DFT results

Task: estimate the r²SCAN+rVV10 result for triclinic C14H16N2O5S in P-1.
Answer: average atomic basin volume of carbon from Bader analysis 9.2 Å3, average atomic basin volume of hydrogen from Bader analysis 6.0 Å3, average atomic basin volume of oxygen from Bader analysis 15.2 Å3, average atomic basin volume of nitrogen from Bader analysis 14.5 Å3 and average atomic basin volume of sulfur from Bader analysis 23.5 Å3

Q: What does r²SCAN+rVV10 give for monoclinic Y6Ge3TeSe2 in C2/m?
A: The average atomic basin volume of yttrium from Bader analysis is 16.2 Å3, the average atomic basin volume of germanium from Bader analysis is 34.7 Å3, the average atomic basin volume of tellurium from Bader analysis is 39.0 Å3 and the average atomic basin volume of selenium from Bader analysis is 33.9 Å3.

Q: What does r²SCAN give for orthorhombic NiZn2 in Cmcm?
A: The average atomic basin volume of nickel from Bader analysis is 12.7 Å3 and the average atomic basin volume of zinc from Bader analysis is 12.0 Å3.

Task: estimate the r²SCAN result for orthorhombic Mg3HgS4 in Pmn21.
Answer: average atomic basin volume of magnesium from Bader analysis 6.4 Å3, average atomic basin volume of mercury from Bader analysis 25.0 Å3 and average atomic basin volume of sulfur from Bader analysis 35.9 Å3